Simulation summary

O4ScTa in Pnc2, #30
functional: r2SCAN
valence-band separation Ev1 − Ev2: 0.01 eV

C2MgO4 in P21/c, #14
functional: r2SCAN
valence-band separation Ev1 − Ev2: 0.73 eV